We ran HSE on WAgCoCu in F-43m and found that its spin polarisation near the Fermi level is -26.53 %.
We ran r²SCAN on BaTi₄N₆ in Cmcm and found that its mean electron mass is 1.30 m_e.
We ran r2SCAN+rVV10 on rhombohedral Sb₂Se₃ and found that its mean phonon frequency is 105 cm-1, its Debye temperature of the mean phonon frequency is 201 K, its widest phonon gap is 0 cm-1, its zero point energy is 19.5 meV/atom and its isochoric specific heat at 298 K is 0.253 J/(g K). Experimentally, Sb2Se3 (phase not stated) has a Debye temperature of 240 K (80 K).
We ran r2SCAN+rVV10 on Sr₂CuAuSb₂ in P6̄m2 and found that its calculated band gap with spin-orbit coupling is 0.00 eV.